Compound & Space group & Theory & Result \\
\hline
Cu$_{2}$Ti & Cmcm & DFT (r2SCAN) & unit-cell volume (Z = 4) 157.4 Å³ \\
akimotoite (magnesium metasilicate) & R$\bar{3}$ & PBE+D3(BJ) & unit-cell volume (hexagonal axes) 269.9 Å³; number of atoms in the cell 30; volume per atom 8.997 Å³ \\
cobalt dioxide & R$\bar{3}$m & r²SCAN+U+rVV10 & unit-cell volume (hexagonal axes, Z = 3) 89.28 Å³ \\
AsCHfTi & P6$_{3}$mc & hybrid DFT (HSE06) & unit-cell volume 115.5 Å³; number of formula units Z 2 \\
BeCu$_{4}$P$_{2}$ & Ibam & DFT (r2SCAN) & unit-cell volume (Z = 4) 336.8 Å³ \\
Al$_{3}$Mo$_{2}$ & I4/mmm & DFT-LDA & unit-cell volume 148.0 Å³; number of atoms in the cell 10 \\
Ga2GeTe4 & P1 & r²SCAN+rVV10 & unit-cell volume 637.4 Å³; number of formula units Z 3 \\
BaZn2Si & R3m & DFT (PBEsol) & unit-cell volume (hexagonal axes) 274.8 Å³; number of atoms in the cell 12; volume per atom 22.90 Å³ \\